Computed values

Calculations on MgPtSn (#186) with r2SCAN meta-GGA yield a magnetic moment of 0.00 μB per formula unit.
Calculations on NiP2S6 (#3) with r²SCAN+rVV10 yield a total spin moment of 0.00 μB per formula unit.
Calculations on Au8Sc2TiZr (#139) with r2SCAN meta-GGA (remark: another spin order may be lower) yield a net magnetic moment per formula unit of 1.08 μB.
With PBE+U, we obtain for GdIn4Ir (#11) a magnetic moment per formula unit of 0.00 μB.
With DFT-LDA, we obtain for CoSc3 (#63) a magnetic moment per formula unit of 0.00 μB.
With DFT (PBE), we obtain for AgK2S4V (#70) a magnetic moment of 0.00 μB/formula unit.
Calculations on Ag3Co (#65) with PW91 (remark: another spin order may be lower) yield a total spin moment per formula unit of 1.68 μB.
Calculations on CrGa4 (#229) with r2SCAN meta-GGA yield a net magnetic moment per formula unit of 0.00 μB.